hexagonal ScNbRh6 (space group P-6m2) by r²SCAN -> interband contribution to ε2 at 3 eV 27, interband contribution to ε2 at 5 eV 10
tetragonal Sc2IrPd (space group P4/mmm) by r²SCAN -> width of the energy range where the principal components of Re ε differ in sign 0.00 eV, average interband ε₂ between 800 and 2500 nm 25
tetragonal ScAuGa2 (space group P4/mmm) by r²SCAN -> total DOS at the Fermi energy calculated with SOC 0.37 per eV per atom
forsterite (magnesium orthosilicate), H interstitial (H(i)), in the growth regime where the defect forms most readily by r2SCAN with HSE06 band edges -> E_f(q = +1, EF = E_VBM) -1.60 eV, E_f(q = 0, EF = E_VBM) 3.53 eV, E_f(q = -1, EF = E_VBM) 7.23 eV
CuSi (space group Immm) by r²SCAN -> formation energy per atom 0.08 eV per atom
cubic ZrAl7 (space group Fm-3m) by r²SCAN -> electric field gradient Vzz at Zr 0.00 ×10²¹ V/m²
monoclinic CrMnP2 (space group P21/m) by r²SCAN -> N_3d(EF) of Cr in states/(eV·Cr atom) 0.54, N_3d(EF) of Mn in states/(eV·Mn atom) 0.63, N_3p(EF) of P in states/(eV·P atom) 0.19
orthorhombic Ag2Si2O5 (space group Pbcn), electron carriers by r2SCAN with spin–orbit coupling -> Seebeck coefficient (1e+18 cm⁻³ doping, 900 K) -578 uV/K, Seebeck coefficient (1e+19 cm⁻³ doping, 900 K) -381 uV/K, Seebeck coefficient (1e+20 cm⁻³ doping, 900 K) -193 uV/K, Seebeck coefficient (1e+21 cm⁻³ doping, 900 K) -62 uV/K